First-principles data

DFT (r2SCAN) gives TbFe₂Ge₂ (I4/mmm, No. 139) a site moments without 4f moments (Fe) of 2.77 μB and a site moments without 4f moments (Ge) of -0.05 μB. DFT (r2SCAN) gives Tb$_{3}$Ru$_{4}$Al$_{12}$ (P6$_{3}$/mmc) a site moments without 4f moments (Tb) of 0.06 μB.